Formula; Space group; System; Functional; Remark; Result
L21 Fe2TaAl; -; at 300 K; r²SCAN; -; "cubic forces at classical thermal displacements percent of harmonic 9; four phonon percent of heat carrying phonons scattering 1; tunnelling percent of conductivity 0.00"
calcium platinum silicide (CaPt2Si2); P4/nmm; -; r²SCAN; -; theoretical band gap 0.00 eV
hafnium tantalum carbide (Hf3TaC4); R-3m; (01-18) face, Hf3TaC4-terminated, with Hf3TaC4 beneath; r²SCAN; -; work function 3.65 eV
sodium promethium holmium selenide (Na2PmHoSe4); P2/m; -; HSE06; 4f levels left out; theoretical least direct gap 2.54 eV
zirconium molybdenum nitride (Zr31MoN32); Pm-3m; -; r²SCAN; -; "density 7.30 g/cm³; energy above competing phases 26 meV/atom; cohesive energy 7.12 eV/atom; states at Fermi level 0.31 per eV per atom"
MgTeO4; P2/c; N-for-O substitution (NO), site 4g at 0.28 0.4 0.07, in equilibrium with the phases into which the crystal would decompose; r2SCAN with HSE06 band edges; further charges may be stable; formation energy with Fermi level in mid gap 4.30 eV
Sc-Ir-Zn compound ScIrZn; P-62m; -; r²SCAN; -; "nearest neighbours (Ir–Zn) 2.60 Å; nearest neighbours (Sc–Ir) 2.78 Å"
C16H12CdN10S2; P-1; -; r2SCAN+rVV10; -; "gap slope with pressure -82.7 meV/GPa; theoretical gap slope with log volume 1.14 eV; theoretical least direct gap slope with log volume 0.89 eV; hydrostatic bulk modulus 13.8 GPa"
Ca-Mg-Cu-Ag compound Ca3MgCuAg; I4/mmm; -; PBEsol; -; volume 25.3 Å³ per atom
strontium platinum oxide (SrPt3O4); Pm-3n; -; r²SCAN; -; states at the Fermi level 0.13 per eV per atom
cadmium palladium oxide (Cd2Pd3O8); R-3m; -; r²SCAN; -; electron effective mass 1.30 electron masses
CdMn4Se4Te; Cm; -; PBEsol; not the ground state; formation energy -0.18 eV per atom
barium tantalum oxide (Ba2Ta15O32); R-3; -; r²SCAN; -; states at the Fermi level 0.20 per eV per atom
C2H6N10S2; P-1; at 1.5 GPa; rVV10; -; theoretical band gap 2.03 eV
MgNiPI; Pmm2; -; r²SCAN; -; "density of states within about 0.2 eV of the Fermi level 0.808 states/eV per atom; mean Fermi velocity 3.254 10⁵ m/s"
lithium thallium manganese iodide (LiTlMnI4); I-4; -; r2SCAN+U+rVV10; -; mean spins with what they induce (Mn) 5 μB